Simulation summary

According to DFT (r2SCAN), trigonal HfZr2N3 [P-3m1, No. 164] has a D(EF) with spin-orbit interaction of 0.32 per eV per atom and a cohesive energy including spin-orbit coupling of 7.18 eV per atom.